Computed values

Within r²SCAN, Ni<sub>5</sub>Zn<sub>2</sub>GaB<sub>2</sub> (P4/mbm, no. 127) is found to have a spectral width of the indefinite-permittivity range of 0.00 eV and an average imaginary part of the interband relative permittivity (800–2500 nm) of 45. SrPdPtGa2 (P4/nmm) was studied in r²SCAN, where its spectral width of the indefinite-permittivity range equals 0.00 eV and its average imaginary part of the interband relative permittivity (800–2500 nm) equals 41. Within r²SCAN, V<sub>2</sub>GeN (P6<sub>3</sub>/mmc, no. 194) is found to have a spectral width of the indefinite-permittivity range of 0.00 eV and an average imaginary part of the interband relative permittivity (800–2500 nm) of 49. Within r²SCAN, Ca<sub>3</sub>Ni<sub>4</sub>Ga<sub>2</sub> (C2/m, no. 12) is found to have a spectral width of the indefinite-permittivity range of 0.00 eV and an average imaginary part of the interband relative permittivity (800–2500 nm) of 29. DyPtGa (Pnma, no. 62) was studied in r²SCAN, where its spectral width of the indefinite-permittivity range equals 0.00 eV and its average imaginary part of the interband relative permittivity (800–2500 nm) equals 40. Within r²SCAN, V<sub>12</sub>Pt<sub>3</sub>Si (Pmmm, no. 47) is found to have a spectral width of the indefinite-permittivity range of 0.00 eV and an average imaginary part of the interband relative permittivity (800–2500 nm) of 66. Sc<sub>2</sub>Ni<sub>2</sub>Ga (Cmmm, no. 65) was studied in r²SCAN, where its spectral width of the indefinite-permittivity range equals 0.00 eV and its average imaginary part of the interband relative permittivity (800–2500 nm) equals 34. Within r²SCAN, Pd<sub>3</sub>Sn<sub>2</sub>P (Cmc2<sub>1</sub>, no. 36) is found to have a spectral width of the indefinite-permittivity range of 0.00 eV and an average imaginary part of the interband relative permittivity (800–2500 nm) of 42. Ba<sub>2</sub>AuZn<sub>4</sub>Ga<sub>3</sub> (P-4m2, no. 115) was studied in r²SCAN, where its spectral width of the indefinite-permittivity range equals 0.00 eV and its average imaginary part of the interband relative permittivity (800–2500 nm) equals 37. NiZr6N4 (Cmcm) was studied in r²SCAN, where its spectral width of the indefinite-permittivity range equals 0.00 eV and its average imaginary part of the interband relative permittivity (800–2500 nm) equals 40. Mg<sub>5</sub>IrAg<sub>4</sub> (P4/mmm, no. 123) was studied in r²SCAN, where its spectral width of the indefinite-permittivity range equals 0.00 eV and its average imaginary part of the interband relative permittivity (800–2500 nm) equals 30. Within r²SCAN, La3Ni7Ag2 (R-3m) is found to have a spectral width of the indefinite-permittivity range of 0.00 eV and an average imaginary part of the interband relative permittivity (800–2500 nm) of 46.